r2SCAN predicts that a neutral V interstitial in VNbO4 in Pmma (24-atom cell) has a largest shift of a host atom of 1.099 Å.
r2SCAN gives Ba2 Pt1 Sr2 in No. 123 a unscreened plasma energy of free electrons of 2.67 eV, a lowest plasmon of 6.64 eV, a plasmonic quality −ε1/ε2 at 633 nm of 1.0, a sunlight absorbed by an opaque piece of 45 %, a daylight through a 10 nm film of 60 % and a width of hyperbolic range of 0.00 eV.
r2SCAN gives Ti4CrSb2 in I4/mcm a resistivity times mean free path along worst axis of 164 ×10⁻¹⁶ Ω m² and a spin polarisation of current of -12 %.
r2SCAN with HSE06 band edges predicts that interstitial H in TiO2(B) in C2/m (in the growth that favours it most) (remark: further charges may be stable) has a formation energy with Fermi level in mid gap of -0.44 eV.
HSE06 gives SrIn4Se7 in Pmn21 a calculated band gap of 2.11 eV.
r2SCAN+U predicts that ramsdellite MnO2 in Pnma has a shear modulus of 83 GPa and a Young's modulus of 211 GPa.
r2SCAN gives Sn1 Ti1 V1 in No. 139 (remark: The state that began with all its spins parallel has lost its moments, and lies 75 meV per spin above this order in r2SCAN, which is far less than parallel spins do in the model. So its spins don't follow the model, and none of these values can be relied on) a Neel temperature of 599 K, a mean field temperature of 1160 K and a Curie Weiss temperature of -1720 K.
r2SCAN+U predicts that Cl6 Cu1 Fe1 K2 in No. 225 has an energy above hull of 45 meV/atom and a density of 2.92 g/cm³.
r2SCAN gives Cr1 Mo5 in No. 65 a resistivity times mean free path along worst axis of 11.1 ×10⁻¹⁶ Ω m² and a spin polarisation of current of -19 %.
r2SCAN+rVV10 gives Ga5As4P in I-4 a magnetic moment of 0.00 μB per atom.
r2SCAN+rVV10 with HSE06 band edges predicts that H in an interstitial position in Au1 Cl1 O3 Se1 in No. 2 (in equilibrium with the phases into which the crystal would decompose) has a formation energy with Fermi level at valence band top (charge +1) of -0.96 eV and a formation energy with Fermi level at valence band top (charge 0) of 0.94 eV.
r2SCAN predicts that ScHf2Si2 in P4/mbm has a volume of 18.2 Å³ per atom.
r2SCAN predicts that Ir2 Ni1 Ti1 in No. 123 has a shear modulus of 156 GPa, a Young's modulus of 394 GPa, a Poisson ratio of 0.27, a density of 15.2 g/cm³, a hydrostatic bulk modulus of 281 GPa and a universal anisotropy index of 0.49.
r2SCAN predicts that Ba2 N8 Si5 in No. 31 has an electron mass (along c) of 0.64 m_e, an electron mass (along a) of 2.1 m_e and an electron mass (along b) of 4.4 m_e.
r2SCAN predicts that Ge3 Pd1 Y4 in No. 25 has a unscreened plasma energy of free electrons of 2.75 eV, a least unscreened plasma energy over polarisations of 1.62 eV, a lowest plasmon of 14.33 eV, a sunlight absorbed by an opaque piece of 49 %, a daylight through a 10 nm film of 34 % and a width of hyperbolic range of 0.00 eV.
r2SCAN gives Al1 Cd1 Ce3 S7 in No. 173 an elastic constant (C11) of 97.3 GPa, an elastic constant (C12) of 30.7 GPa, an elastic constant (C13) of 37.0 GPa, an elastic constant (C33) of 46.3 GPa and an elastic constant (C44) of 35.6 GPa.
r2SCAN predicts that Ba1 Pd1 Pt1 Sb2 in No. 139 has an electron phonon coupling lambda of 0.44, a three lowest branches share of lambda of 23 %, a superconducting temperature of 0.35 K, a superconducting temperature anisotropic of 0.40 K, a superconducting temperature by McMillan's formula of 0.41 K and a superconducting temperature by Allen and Dynes formula of 0.41 K.
r2SCAN predicts that Zr2SnSb2 in P4/mbm has a mean Bader basin volume (Zr) of 15.9 Å³, a mean Bader basin volume (Sn) of 28.6 Å³ and a mean Bader basin volume (Sb) of 29.9 Å³.
r2SCAN+rVV10 predicts that In2 Se1 Sn1 in No. 122 has a free path beyond which half of the heat is carried at 300 K by the Boltzmann equation in r2SCAN of 88.5 nm, a share of the heat-carrying phonons' scattering that is by four-phonon collisions at 300 K by the Boltzmann equation in r2SCAN of 20.0 % and a rise in the lattice thermal conductivity in r2SCAN with dispersion forces at 300 K with one isotope of each element of 0.54 %.
r2SCAN+rVV10 predicts that the (0001) surface of CaY3ZnInSe8 in R3m (remark: may be polar) has a surface energy of 0.58 J/m².
LDA gives Mg2HfO4 in C2/m a calculated band gap of 3.76 eV.
r2SCAN+rVV10 predicts that α-cesium chloride has a highest phonon frequency of 166 cm-1, a highest longitudinal phonon frequency at gamma of 166 cm-1, a mean phonon frequency of 89 cm-1, a Debye temperature of the mean phonon frequency of 170 K, a widest phonon gap of 7 cm-1 and a zero point energy of 16.5 meV/atom. Experimentally, CsCl (Pm-3m) has a zone-centre LO phonon of 165 cm⁻¹ (CsCl type, infrared reflectivity oscillator fit) and a Debye temperature of 175 K (from measurements near half the Debye temperature).
r2SCAN+rVV10 gives Cs4ScPu3S8 in R-3m an effective density of valence states at 300 K of 1.1e+21 per cm³, a distance to the next valence band of its spin of 0.00 eV and a distance to the valence top of the other spin of 1.80 eV.
r2SCAN and HSE06 gives cubanite (CuFe$_{2}$S$_{3}$) in No. 62 a static dielectric constant of 12.6.
r2SCAN+SOC predicts that Sn-site Pb in Ag2 Mg1 Se4 Sn1 in No. 82 (1 in 4) (remark: doubtful: it includes the strain energy of another functional's geometry) has a substitution energy of 0.85 eV.
HSE06, with r2SCAN's spin-orbit correction predicts that Be1 Te4 Zn3 in No. 215 has a calculated band gap in the cell of 2.50 eV.
r2SCAN predicts that Zn4BeS5 in I-4m2 has a magnetic moment of 0.00 μB per atom.
r2SCAN+rVV10 predicts that Hg1 Se4 Si1 Tl2 in No. 121 has a mean Bader charge (Tl) of 0.57 e, a mean Bader charge (Hg) of 0.44 e, a mean Bader charge (Si) of 2.17 e and a mean Bader charge (Se) of -0.94 e.
r2SCAN+D3(BJ) gives S-site As (site 5 of 6) in Mo1 S6 W2 in No. 1 (1 in 24) a lattice constant a of 3.184 Å, a lattice constant b of 7.107 Å, a lattice constant c of 7.802 Å, a mean distance from the doped site to its 3 nearest neighbours of 2.529 Å and a change in volume per atom of -0.538 %.
r2SCAN predicts that Ag2 In1 S4 Y1 in No. 74 has a volume of 20.8 Å³ per atom.
r2SCAN gives Ca2 O8 Sn3 in No. 12 (at 600 K) a median free path (heat carriers) of 29 nm, a median speed (heat carriers) of 3.2 km/s and a median lifetime (heat carriers) of 7.7 ps.
r2SCAN+rVV10 predicts that Ta1 Te8 Zr3 in No. 166 has an interband ε2 (3 eV) of 5.6 and an interband ε2 (5 eV) of 9.8.